Computed values

Within DFT (r2SCAN), a neutral In vacancy in Ti2InC (P63/mmc) (In-rich) is found to have a formation energy before geometry optimization of 2.60 eV and a ΔM_net of 0.0 μ_B.
Within DFT (r2SCAN), a neutral O vacancy in RbReO4 (I41/a) (O-rich) is found to have a formation energy before geometry optimization of 4.68 eV and a ΔM_net of 0.0 μ_B.
Within DFT (r2SCAN), a neutral Ta monovacancy in BiTa₃O₉ (bismuth tantalum oxide) (P2₁/m) (site 4f at 0.47 0.01 0.7, Ta-rich) is found to have a formation energy before geometry optimization of 19.45 eV and a ΔM_net of 1 μ_B.
A neutral As vacancy in GaAl2As3 (Cc) (site 4a at 0.37 0.42 0.12, As-rich) was studied in DFT (r2SCAN), where its formation energy before geometry optimization equals 4.52 eV and its ΔM_net equals 1 μ_B.
A neutral Si vacancy in LaRh2Si2 (I4/mmm) (Si-rich) was studied in DFT (r2SCAN), where its formation energy before geometry optimization equals 3.20 eV and its ΔM_net equals 0.0 μ_B.
A neutral Ni monovacancy in MoSi2-type TaNi₂ (Ni-rich) was studied in DFT (r2SCAN), where its formation energy before geometry optimization equals 2.02 eV and its ΔM_net equals 0.0 μ_B.
Within DFT (r2SCAN), a neutral S monovacancy in kiddcreekite (Cu₆SnWS₈) (site 16e at 0.38 0.38 0.38, S-rich) is found to have a formation energy before geometry optimization of 3.15 eV and a ΔM_net of 0.0 μ_B.
Within DFT (r2SCAN), a neutral Sn monovacancy in orthorhombic Pd₂Sn (Sn-rich) is found to have a formation energy before geometry optimization of 2.22 eV and a ΔM_net of 0.0 μ_B.
A neutral K monovacancy in potassium lutetium double phosphate (P3̄) (site 1a at 0 0 0, K-rich) was studied in DFT (r2SCAN), where its formation energy before geometry optimization equals 5.35 eV and its ΔM_net equals 1 μ_B.
Within DFT (r2SCAN), a neutral Fe monovacancy in L12-ordered Fe₃Pt (Fe-rich) is found to have a formation energy before geometry optimization of 1.53 eV.
A neutral Ga monovacancy in digallium pentatelluride (I4/m) (Ga-rich) was studied in r²SCAN+rVV10, where its formation energy before geometry optimization equals 3.21 eV and its ΔM_net equals 0.9 μ_B.
Within DFT (r2SCAN), a neutral Mg monovacancy in chalcopyrite magnesium silicon arsenide (Mg-rich) is found to have a formation energy before geometry optimization of 3.89 eV and a ΔM_net of 0.0 μ_B.
A neutral Ga monovacancy in GaAl₄Sb₅ (gallium aluminum antimonide) (Imm2) (Ga-rich) was studied in r²SCAN+rVV10, where its formation energy before geometry optimization equals 3.19 eV.
A neutral Mg monovacancy in C14 MgCo₂ (Mg-rich) was studied in DFT (r2SCAN), where its formation energy before geometry optimization equals 2.43 eV.
Within DFT (r2SCAN), a neutral Ag vacancy in phi-AgIn2 (I4/mcm) (Ag-rich) is found to have a formation energy before geometry optimization of 0.54 eV and a ΔM_net of 0.0 μ_B.
A neutral Ge monovacancy in TbPd₂Ge₂ (terbium palladium germanide) (I4/mmm) (Ge-rich) was studied in DFT (r2SCAN), where its formation energy before geometry optimization equals 2.17 eV and its net magnetic moment change without the 4f contribution equals 0.0 μ_B.